r2SCAN+U predicts that BaGd2NiO5 in Immm has a CV,m at 50 K of 44.1 J/(mol K), a CV,m at 100 K of 99.0 J/(mol K), a CV,m at 200 K of 162.9 J/(mol K), a CV,m at 298 K of 189.9 J/(mol K), a CV,m at 600 K of 214.2 J/(mol K) and a CV,m at 1000 K of 220.5 J/(mol K).

PBEsol+DMFT gives Ir2CoNi in C2/m, no. 12 (uniaxially strained by +0.75% along [100]) an electronic specific heat coefficient of 33.940 mJ/(mol K²).

r2SCAN meta-GGA predicts that SrLaPt4 in F-43m, no. 216 has a ΔE_hull of 0.0 meV per atom, an atomization energy per atom of 5.80 eV/atom, a DOS at the Fermi level of 0.75 per eV per atom, a bare Sommerfeld coefficient of 10.62 mJ/(mol K²), a crystal density of 14 g cm⁻³ and a spin-orbit-corrected formation energy per atom of -1.027 eV/atom.

r2SCAN+U gives BaMnF5 in P212121, no. 19 a S_vib(50 K) of 19.6 J/(mol K), a S_vib(100 K) of 60.9 J/(mol K), a S_vib(200 K) of 135.1 J/(mol K), a S_vib(298 K) of 191.1 J/(mol K), a S_vib(600 K) of 303.1 J/(mol K) and a S_vib(1000 K) of 390.6 J/(mol K).

r2SCAN meta-GGA predicts that EuRhH5 in P212121, no. 19 has a ΔE_hull of 0.0 meV per atom, an atomization energy per atom of 3.27 eV/atom, a DOS at the Fermi level of 0.12 per eV per atom, a bare Sommerfeld coefficient of 1.96 mJ/(mol K²) and a crystal density of 6.29 g cm⁻³.

r2SCAN meta-GGA predicts that MgCN2 in I-42d, no. 122 has a S_vib(50 K) of 4.8 J/(mol K), a S_vib(100 K) of 17.2 J/(mol K), a S_vib(200 K) of 43.6 J/(mol K), a S_vib(298 K) of 66.0 J/(mol K), a S_vib(600 K) of 117.2 J/(mol K) and a S_vib(1000 K) of 161.6 J/(mol K).

r2SCAN+DMFT at 600 K with a fixed double counting gives LaCoSi in P4/nmm (double counting: fixed, bands: r2scan, kelvin: 600) a magnetic-ion character at the poorer band edge in DMFT, set to 0 if gapless or if a wide band determines the gap of 0.00 % and an electronic heat capacity coefficient by DMFT of 9.6 mJ/(mol K²).

PBEsol+DMFT gives CoRuP2 in P21/m, no. 11 an electronic specific heat coefficient of 2.840 mJ/(mol K²).

r2SCAN, quasi-harmonic to first order, at constant pressure, with the electrons' part, if any gives SrRh5P2 in Immm, no. 71 a r2SCAN isobaric heat capacity at 300 K of 190.4 J/(mol K).

r2SCAN meta-GGA gives Rh2CuZn6 in C2/m, no. 12 a ΔE_hull of 95 meV per atom, an atomization energy per atom of 2.88 eV/atom, a DOS at the Fermi level of 0.32 per eV per atom, a bare Sommerfeld coefficient of 6.93 mJ/(mol K²) and a crystal density of 9.08 g cm⁻³.

r2SCAN+rVV10 predicts that K2AsH in Cmcm, no. 63 has a S_vib(50 K) of 24.0 J/(mol K), a S_vib(100 K) of 61.6 J/(mol K), a S_vib(200 K) of 112.4 J/(mol K), a S_vib(298 K) of 145.6 J/(mol K), a S_vib(600 K) of 207.6 J/(mol K) and a S_vib(1000 K) of 255.2 J/(mol K).

PBEsol+DMFT predicts that Nb4GeSn3 in P-43m has an electronic specific heat coefficient of 35.080 mJ/(mol K²).

When LaNiAl (phase not stated) is measured, the Sommerfeld coefficient is 1.899 mJ/(mol K²) (heat capacity). PBEsol+DMFT predicts that LaNiAl in P4/nmm has an electronic specific heat coefficient of 4.821 mJ/(mol K²).

r2SCAN meta-GGA gives LaY2Ni4Zn2 in C2/m, no. 12 a ΔE_hull of 0.0 meV per atom, an atomization energy per atom of 4.15 eV/atom, a DOS at the Fermi level of 0.65 per eV per atom, a bare Sommerfeld coefficient of 13.77 mJ/(mol K²) and a crystal density of 6.96 g cm⁻³.

When CsClO4 (Pnma) is measured, the standard entropy is 175.1 J/(mol K) (298 K). r2SCAN meta-GGA predicts that CsClO4 in Pnma, no. 62 has a S_vib(50 K) of 42.0 J/(mol K), a S_vib(100 K) of 85.2 J/(mol K), a S_vib(200 K) of 138.6 J/(mol K), a S_vib(298 K) of 176.4 J/(mol K), a S_vib(600 K) of 258.0 J/(mol K) and a S_vib(1000 K) of 328.2 J/(mol K).

r2SCAN meta-GGA gives Ta6FeSn2 in P-62m a ΔE_hull of 98 meV per atom, an atomization energy per atom of 6.53 eV/atom, a DOS at the Fermi level of 0.59 per eV per atom, a bare Sommerfeld coefficient of 12.51 mJ/(mol K²), a crystal density of 14.19 g cm⁻³ and a spin-orbit-corrected formation energy per atom of -0.002 eV/atom.